Compound	Symmetry	Method	Result
BaCuLaSe₂Te	Cmcm	r²SCAN+rVV10	hole effective mass along the a axis 0.32 mₑ; c-axis hole mass m_h,c 1.3 mₑ; hole effective mass along b 3.5 mₑ
Li2BaV2O7	R32	r²SCAN shifted to the HSE06 gap	refractive index in the long-wavelength limit 1.75; ε_∞ 3.06; 589 nm refractive index 1.79; Δn(λ → ∞) 0.039; Δn at 589 nm 0.036; Abbe number V_d 27
Sr2CuNpO6	C2/m	r²SCAN	energy separation to the next valence band of the same spin 0.28 eV
CuBe₂GaSe₄ (copper beryllium gallium selenide)	I-42m	r²SCAN	α_V/3 at 100 K 3.6 ppm/°C; α_V/3 at 200 K 7.2 ppm/°C; α_V/3 at 300 K 8.7 ppm/°C; α_V/3 at 400 K 9.4 ppm/°C; α_V/3 at 500 K 9.7 ppm/°C; α_V/3 at 700 K 10.1 ppm/°C